Computed values

EuFe2AsN (Cmcm); DFT (r2SCAN); energy above hull: 0.0 meV/atom; cohesive energy: 4.56 eV/atom; states at Fermi level: 0.48 per eV per atom; unenhanced Sommerfeld coefficient: 5.70 mJ/(mol K²); density: 7.88 g/cm³